formula, space group, functional, remark, formation energy per atom [eV/atom]
Ta5VN6, P-6, HSE06, doubtful: it includes the strain energy of another functional's geometry, -1.25
C10H22MgO2, "C2/c, #15", r2SCAN+rVV10, -, -0.21
magnesium palladium silicide MgPd2Si2, "Fmmm, #69", r2SCAN, -, -0.49
BaTiRhP2, I-4m2, r2SCAN, -, -1.23